| Formula | Space group | Case | Functional | Result |
|---|---|---|---|---|
| Y5Ni2Te | I4/mcm, no. 140 | - | r²SCAN | avg. Bader vol. (Y) 19.2 Å³; avg. Bader vol. (Ni) 29.1 Å³; avg. Bader vol. (Te) 40.2 Å³ |
| silicon oxide phosphate | R-3, no. 148 | nitrogen substituting for oxygen (NO), site 18f at 0.02 0.82 0.41, in the growth that favours it most | r²SCAN with HSE06 band edges | ΔEf(q = +1) with the Fermi energy at the VBM 2.49 eV; ΔEf(q = 0) with the Fermi energy at the VBM 2.63 eV; ΔEf(q = -1) with the Fermi energy at the VBM 5.26 eV |
| Mn6N | P-31m, no. 162 | +0.8% biaxial strain in the (0001) plane | WC | mean density of states in a window of roughly ±0.2 eV centred on EF 1.081 states/eV per atom |
| Mg3ScN3 | R-3m, no. 166 | - | r²SCAN | average volume per atom 12.1 Å^3/atom |